Computed values

| Compound | Space group | Case | Method | Remark | Result |
|---|---|---|---|---|---|
| FeB2 | Pnma | (100) surface, ending in 2 B over Fe, from the bulk band edges | HSE06 | - | surface ionization potential (IP) 5.75 eV |
| InGeS3 | P-31m | for T = 600 K | r2SCAN+rVV10 | - | median mean free path of heat-carrying phonons 28 nm; median group velocity of heat-carrying phonons 2.7 km s⁻¹; median relaxation time of heat-carrying phonons 8.6 ps |
| calcite-type AlBO3 | R-3c | electrons | HSE06 + SOC | - | S at carrier concentration 1e+18 cm⁻³ and T = 300 K -541 uV/K; S at carrier concentration 1e+19 cm⁻³ and T = 300 K -345 uV/K; S at carrier concentration 1e+20 cm⁻³ and T = 300 K -161 uV/K; S at carrier concentration 1e+21 cm⁻³ and T = 300 K -42 uV/K |
| BaLu2O4 | Cmcm | - | r²SCAN | - | clamped-ion permittivity ε∞ computed with the r2SCAN functional 4.10 |
| CsNdCdTe3 | Cmcm | - | r2SCAN+rVV10 | 4f moments left out | net magnetization 0.00 μB/atom |
| Sr3Ga2Se6 | I4/mmm | - | r²SCAN | - | ΔHf -1.43 eV/atom |
| Bi2TeO6 | P21/c | H interstitial defect (H_i) | r2SCAN with HSE06 band edges | further charges may be stable | charge-state transition level (1−/1+) referenced to the VBM 3.16 eV; charge-state transition level (1−/1+) under the CBM 1.75 eV |
| Hf4RhIr2 | R-3m | - | r²SCAN | - | shear elastic modulus 62.5 GPa; Young modulus 168 GPa; Poisson's ratio ν 0.34; density 14.9 g/cm3; hydrostatic bulk modulus 180 GPa; universal anisotropy 0.08 |
| C14H10F2O4S2 | P-1 | - | r2SCAN+rVV10 | - | E(VB) − E(VB−1) 0.09 eV |
| Sc4BBrCl4 | C2/m | neutral Sc vacancy (V_Sc) (next to 1 B and 5 Cl), 30 atoms per supercell | BEEF-vdW | - | density of states within about 0.4 eV of the Fermi energy 0.316 states/eV per atom |
| SrGe4O9 | P321 | neutral O vacancy, site 3f at 0.51 0 0.5, O-rich | r²SCAN | - | unrelaxed formation energy E_f 4.53 eV; change in net magnetic moment 0.0 μ_B |
| Au2NiSn | P4/mmm | - | BLYP | - | average volume per atom 18.4 Å³ per atom |